{"formula": "Ba2Ag4InGa3", "sg": "P-4m2", "xc": "r2SCAN", "mean atoms-in-molecules (AIM) charge on Ba [e]": 1.28, "mean atoms-in-molecules (AIM) charge on Ag [e]": -0.59, "mean atoms-in-molecules (AIM) charge on In [e]": 0.04, "mean atoms-in-molecules (AIM) charge on Ga [e]": -0.08}
{"formula": "monoclinic Na3Ce2YSe6", "sg": "C2/m, #12", "xc": "r²SCAN+rVV10", "mean atoms-in-molecules (AIM) charge on Na [e]": 0.86, "mean atoms-in-molecules (AIM) charge on Ce [e]": 1.80, "mean atoms-in-molecules (AIM) charge on Y [e]": 1.97, "mean atoms-in-molecules (AIM) charge on Se [e]": -1.36}
{"formula": "HZO (HfZrO4)", "sg": "P4/nbm, #125", "xc": "r2SCAN", "mean atoms-in-molecules (AIM) charge on Hf [e]": 2.77, "mean atoms-in-molecules (AIM) charge on Zr [e]": 2.69, "mean atoms-in-molecules (AIM) charge on O [e]": -1.36}
{"formula": "orthorhombic BaLa2NbN4", "sg": "Cmcm, #63", "xc": "r2SCAN", "mean atoms-in-molecules (AIM) charge on Ba [e]": 1.32, "mean atoms-in-molecules (AIM) charge on La [e]": 1.73, "mean atoms-in-molecules (AIM) charge on Nb [e]": 2.07, "mean atoms-in-molecules (AIM) charge on N [e]": -1.71}
{"formula": "tetragonal ZnIn3", "sg": "P4/mmm, #123", "xc": "r2SCAN", "mean atoms-in-molecules (AIM) charge on Zn [e]": -0.09, "mean atoms-in-molecules (AIM) charge on In [e]": 0.03}
{"formula": "triclinic C24H30Cl2N6Pd", "sg": "P-1, #2", "xc": "r²SCAN+rVV10", "mean atoms-in-molecules (AIM) charge on N [e]": -1.32, "mean atoms-in-molecules (AIM) charge on H [e]": 0.06, "mean atoms-in-molecules (AIM) charge on Pd [e]": 0.58, "mean atoms-in-molecules (AIM) charge on C [e]": 0.28, "mean atoms-in-molecules (AIM) charge on Cl [e]": -0.58}
{"formula": "tetragonal La11In6Si4", "sg": "I4/mmm, #139", "xc": "r2SCAN", "mean atoms-in-molecules (AIM) charge on La [e]": 1.29, "mean atoms-in-molecules (AIM) charge on In [e]": -1.11, "mean atoms-in-molecules (AIM) charge on Si [e]": -1.89}
{"formula": "triclinic PaBr11", "sg": "P-1, #2", "xc": "r²SCAN+rVV10", "mean atoms-in-molecules (AIM) charge on Pa [e]": 2.42, "mean atoms-in-molecules (AIM) charge on Br [e]": -0.22}
{"formula": "trigonal KInZrBr6", "sg": "P-31c, #163", "xc": "r²SCAN+rVV10", "mean atoms-in-molecules (AIM) charge on K [e]": 0.86, "mean atoms-in-molecules (AIM) charge on In [e]": 0.79, "mean atoms-in-molecules (AIM) charge on Zr [e]": 2.26, "mean atoms-in-molecules (AIM) charge on Br [e]": -0.65}
{"formula": "orthorhombic Y12Ni5Al", "sg": "Immm, #71", "xc": "r2SCAN", "mean atoms-in-molecules (AIM) charge on Y [e]": 1.07, "mean atoms-in-molecules (AIM) charge on Ni [e]": -2.07, "mean atoms-in-molecules (AIM) charge on Al [e]": -2.48}
{"formula": "Ba2Sr2Sb2S", "sg": "I4/mmm", "xc": "r²SCAN+rVV10", "mean atoms-in-molecules (AIM) charge on Ba [e]": 1.36, "mean atoms-in-molecules (AIM) charge on Sr [e]": 1.41, "mean atoms-in-molecules (AIM) charge on Sb [e]": -2.01, "mean atoms-in-molecules (AIM) charge on S [e]": -1.52}
{"formula": "tetragonal Ta2NiRh", "sg": "P4mm, #99", "xc": "r2SCAN", "mean atoms-in-molecules (AIM) charge on Ta [e]": 0.78, "mean atoms-in-molecules (AIM) charge on Ni [e]": -0.61, "mean atoms-in-molecules (AIM) charge on Rh [e]": -0.95}